First-principles data

Q: What does PBEsol give for RhCoAs (rhodium cobalt arsenide) [Pnma]?
A: The magnetic moment per formula unit is 0.39 μB.